Compound	Symmetry	System	Functional	Result
AsGa2N	P3m1, no. 156	(0001)-plane biaxial strain: +1%	PBEsol	c-axis resistivity–mean free path product 82.30 10⁻¹⁶ Ω m²; E_strain 1.962 meV atom⁻¹; mean in-plane stress σ∥ (positive = tensile) 1.885 GPa
BRh2RuSc	P4/mmm, no. 123	-	r2SCAN	c-axis resistivity–mean free path product 10.23 10⁻¹⁶ Ω m²